| Formula | Space group | Case | Functional | Remark | Result |
|---|---|---|---|---|---|
| Li3Mn3CrO8 | C2/m, #12 | - | r2SCAN+U | - | 3d orbital population per Mn atom (occupied states) 4.9; occupied Mn 3d band center relative to the valence band maximum -4.36 eV; 3d orbital population per Cr atom (occupied states) 4.1; occupied Cr 3d band center relative to the valence band maximum -2.52 eV; 2p orbital population per O atom (occupied states) 5.1; occupied O 2p band center relative to the valence band maximum -3.89 eV |
| WVC2 | P-6, #174 | - | r2SCAN+SOC | - | electronic density of states near the Fermi level (within about 0.4 eV) 0.355 states/eV per atom |
| rhombohedral perovskite LaCuO3(10-14) | - | outermost layer O, subsurface LaCuO, from the bulk band edges | HSE06 | - | surface electron affinity χ 5.02 eV |
| GdAuSn | P6_3mc, #186 | - | r²SCAN | - | slope of ln(magnetic moment) vs. ln(volume) -0.01; modulus of hydrostatic compression 81.7 GPa |
| Sc2WRu5Si2 | P4/mbm | - | r²SCAN | - | g(EF) 0.083 per eV per atom |
| Ni3Cu | Imm2, #44 | - | r²SCAN | - | mean imaginary dielectric constant ε₂ due to interband transitions at wavelengths of 800 to 2500 nm 44 |
| Gd2MnFe2 | Immm, #71 | pressure: 7.5 GPa | v2-sregTM | - | theoretical bandgap 0.00 eV |
| BiNiON | P4/nmm, #129 | - | HSE06 | - | theoretical band gap including spin-orbit coupling 0.00 eV |
| inverse spinel Mg2TiO4 | Imma, #74 | - | HSE06 | - | theoretical smallest direct gap 4.40 eV |
| Sn2GeS4 | Cm, #8 | - | r2SCAN+rVV10 | - | electron mass 13° off the ab-plane normal 0.21 mₑ; electron effective mass along [010] 0.74 mₑ; me* at 13° from a 1.4 mₑ |
| Li2CaGeO4 | I-42m, #121 | - | Boltzmann equation in r2SCAN | - | r2SCAN BTE coherent share of κ_lat at room temperature 5.00 %; max-to-min anisotropy ratio of the phonon thermal conductivity at room temperature from r²SCAN BTE calculations 1.54; worst-direction phonon thermal conductivity kph at room temperature (Boltzmann transport, r2SCAN) 5.65 W/m-K; mean phonon Γ/ω at room temperature (r2SCAN BTE) 1.90 %; r2SCAN direction-averaged lattice thermal conductivity κL at room temperature 7.7 W/m-K |
| Cs3Ag2MnBr9 | P-3m1, #164 | - | r2SCAN+U+rVV10 | - | mean atomic volume 30.9 Å³ per atom |
| Sr2Ca(BO3)2 | R-3m, #166 | oxygen-site nitrogen, in the growth limit that most favours this defect | r2SCAN with HSE06 band edges | The perfect crystal gains by a distortion that a defect or a carrier set off in another calculation, so it is probably unstable at 0 K, and these numbers are for the undistorted form | ΔHf (EF = E_VBM + Eg/2) 2.06 eV |
| BaSe2 | C2/c, #15 | - | r2SCAN+rVV10 | - | theoretical bandgap 0.99 eV |
| Pd8Ge2P | C2/m, #12 | - | r²SCAN | - | interband part of Im ε(ω) at a photon energy of 0.5 eV 36; interband part of Im ε(ω) at a photon energy of 0.75 eV 26; interband part of Im ε(ω) at a photon energy of 1 eV 24; interband part of Im ε(ω) at a photon energy of 1.25 eV 25; interband part of Im ε(ω) at a photon energy of 1.5 eV 25; interband part of Im ε(ω) at a photon energy of 2 eV 20 |
| CsScVI6 | P312 | - | r2SCAN+U+rVV10 | - | net spin moment 0.33 μB per atom |
| Cs2NbSe2S | C2/m, #12 | - | r2SCAN+rVV10 | - | energy above the ground-state hull 34 meV per atom; cohesion energy 4.18 eV/atom; mass density 4.05 g/cm³ |
| Cd on InGaP2(001) | - | - | r²SCAN | - | interface energy per unit area 0.52 J/m^2 |
| Y5Pt2Au | I4/mcm, #140 | - | r²SCAN | - | g(EF) 0.86 per eV per atom |
| Zr5ZnSb2 | I4/mcm | - | r²SCAN | - | lightness (L*) 73; CIELAB a* (+ red, − green) 6; CIELAB b* (+ yellow, − blue) 6; CIELAB chroma 8 |
| ordered NaAuSe0.5S2.5 | C2, #5 | - | HSE06 | - | mean atomic volume 26.2 Å³ per atom |
| Dy2VO5 | P2_1/c, #14 | - | HSE06 | 4f levels left out | theoretical smallest direct gap 3.03 eV |
| Nb2Mn3Co(10-12) | P6_3/mmc, #194 | - | r²SCAN | - | vacuum work function 3.82 eV |
| interface of Mo(110) on 4H-SiC(0001) | - | - | HSE06 | the cell has a built-in field; an idealized interface; the same calculation in r2SCAN failed its lab check on Si and Ge | electron Schottky barrier height 1.95 eV; p-type SBH 1.19 eV |